DFT results

| Crystal | Space group | Functional | Remark | Result |
|---|---|---|---|---|
| SrGeAs2O8 | C2/m | DFT-PBEsol | - | cell volume (Z = 2) 315.2 Å³ |
| VSiC2 | R3m | PET-OMAD-S (machine-learned potential) | - | unit cell volume (hexagonal axes) 130.1 Å³; number of formula units Z 3 |
| LaPt5Ge3 | Cmcm, No. 63 | DFT-PBEsol | - | unit cell volume 651.6 Å³; number of formula units Z 4 |
| Bi7Cu8Au(P2Se6)8 | C2 | HSE06+D3 | - | unit cell volume (160 atoms) 3794 Å³ |
| rhombohedral potassium niobate | - | DFT-PBEsol | - | unit cell volume (hexagonal axes) 192.5 Å³; number of formula units Z 3 |
| Y5Si2 | C2/m | DFT-r2SCAN | - | cell volume V (Z = 2) 431.9 Å³ |
| NbCuBe4 | Cmmm, No. 65 | DFT-r2SCAN | - | unit cell volume 121.7 Å³; number of formula units Z 2; volume per atom 10.14 Å³ |
| K3SbTe3 | R3m | MS2 | - | cell volume (hexagonal axes) 827.5 Å³; number of atoms in the cell 21 |
| ZrNb2Mo3Co7 | R3m, No. 160 | DFT-r2SCAN | doubtful | unit cell volume (hexagonal axes, Z = 3) 533.4 Å³ |
| Mn2AlPt | P4/mmm | DFT (LDA) | not the ground state | volume of the conventional unit cell 50.40 Å³; number of atoms in the cell 4; volume per atom 12.60 Å³ |
| Li3TaO4 | I-43m | DFT-r2SCAN | - | unit-cell volume (Z = 8) 593.9 Å³; volume per atom 9.280 Å³ |
| D022 TaPt3 | I4/mmm | EAM (force field) | - | volume of the unit cell (8 atoms) 127.7 Å³ |
| La3Co2Al3 | C2/m, No. 12 | DFT-r2SCAN | - | cell volume V 356.3 Å³; number of formula units Z 2 |
| Au2SbI | P-3, No. 147 | r²SCAN+rVV10 | - | volume of the conventional unit cell 2062 Å³; number of formula units Z 18 |
| CsCl-type LuPd | Pm-3m | rVV10 | - | volume of the unit cell 41.40 Å³; number of formula units Z 1 |
| MgZn3S4 | P3m1, No. 156 | DFT-HSE06 | - | cell volume V 165.2 Å³; number of formula units Z 1 |
| Li2BaSi | Pmmn | DFT-r2SCAN | - | cell volume V 198.1 Å³; number of atoms in the cell 8 |
| CaZr2Ge2O6(BO3)2 | R-3, No. 148 | DFT-r2SCAN | - | conventional cell volume (hexagonal axes, Z = 3) 622.4 Å³ |
| Ni6ZnGa8 | R-3, No. 148 | DFT-PBEsol | - | unit cell volume (hexagonal axes, 45 atoms) 605.9 Å³; volume per atom 13.46 Å³ |
| SnSi2CGe2 | Imm2, No. 44 | DFT (LDA) | - | unit cell volume 223.0 Å³; number of atoms in the cell 12 |
| TiAg2 | Cmcm, No. 63 | EAM (force field) | not the ground state | volume of the conventional unit cell (Z = 4) 210.0 Å³; volume per atom 17.50 Å³ |
| SrLaNS | R3m | DFT-r2SCAN | - | unit-cell volume (hexagonal axes) 270.3 Å³; number of atoms in the cell 12 |
| C10H4O2Se4 | P-1 | HSE06+D3 | - | cell volume (40 atoms) 588.9 Å³ |
| KLaSiS4 | P21, No. 4 | r²SCAN+rVV10 | - | unit cell volume (14 atoms) 355.5 Å³ |